First-principles data

Within SevenNet-l3i5 (machine-learned potential), WNbZrSnS8 (space group P-1, #2) is found to have a bulk modulus K of 36 GPa.
Within r²SCAN+U, Ag3UBr2F6 (space group C2/m, #12) is found to have an E above hull of 28 meV/atom and a density ρ of 5.66 g cm⁻³.
Within r²SCAN, CaCu2Sb2 (space group I4/mmm) is found to have a wavelength of the dip in reflectivity of 720 nm and a minimum reflectance of the dip of 42 %.
Within PBEsol, 2H-YCuO2 (space group P63/mmc) (-0.8% biaxial strain in the (10-10) plane) (remark: without LO-TO splitting) is found to have a highest-frequency Γ mode without LO–TO splitting of 745 cm⁻¹.
the (001) CoAsTe surface (space group P2_13, #198) (5.9 Å thick) was studied in HSE06, where its E_vac − E_VBM equals 5.36 eV.
Zr4RuAlN2 (space group P-6m2, #187) was studied in PBEsol, where its bulk modulus K equals 175 GPa.
Within r²SCAN+rVV10, C9H9N3O2 (space group P-1, #2) is found to have a n(N 2p) per atom summed over filled states of 2.7 and an occupied N 2p band center relative to the valence band maximum of -5.72 eV.
Y2FeSi2 (space group Immm) was studied in r²SCAN, where its partial DOS of Y 4d states at E_F per eV and Y atom equals 0.52, its partial DOS of Fe 3d states at E_F per eV and Fe atom equals 0.70 and its partial DOS of Si 3p states at E_F per eV and Si atom equals 0.12.